Formula	Space group	Theory	Result
CuAl2S3I	Cm, monoclinic	HSE06	volume of the unit cell (Z = 2) 317.1 Å³
CsInTe2 (cesium indium telluride)	Ama2, orthorhombic	r²SCAN	unit cell volume 810.3 Å³; number of formula units Z 4; volume per atom 50.64 Å³
inverse perovskite Ca3SnO	-	PBEsol	volume of the conventional unit cell (Z = 1) 108.7 Å³
HfTiN2S	I4mm, tetragonal	SCAN+rVV10	volume of the unit cell 180.4 Å³; number of atoms in the cell 10
Fe-Ni-Pt compound Fe3Ni3Pt	I4mm, tetragonal	EAM (force field)	volume of the conventional unit cell (Z = 2) 161.0 Å³
LiAgB2S4	I-4, tetragonal	HSE06	unit-cell volume 246.3 Å³; number of formula units Z 2
Zn-Al compound ZnAl5	P2/m, monoclinic	PBEsol	cell volume 95.65 Å³; number of formula units Z 1
Li2MnF4 (lithium manganese fluoride)	I4/mmm, tetragonal	r2SCAN+U	unit cell volume 150.4 Å³; number of atoms in the cell 14
NaInTe2 (sodium indium telluride)	I4/mcm, tetragonal	PBE0	unit cell volume 505.0 Å³; number of atoms in the cell 16
paratellurite (TeO2)	-	SevenNet-l3i5 (machine-learned potential)	volume of the unit cell 188.4 Å³; number of formula units Z 4
KTa2O5	I41/amd	r²SCAN	unit-cell volume (Z = 4) 396.2 Å³
Ti2NCl2 MXene	-	r²SCAN	unit cell volume (5 atoms) 78.75 Å³